crystal, space group, method, L*, CIE a*, colour coordinate b*, C*
alpha-Sn, "Fd3̄m, cubic", r2SCAN, 71, 1, -4, 4
TiPd5In4, P4/mmm, r2SCAN, 78, 0.00, 9, 9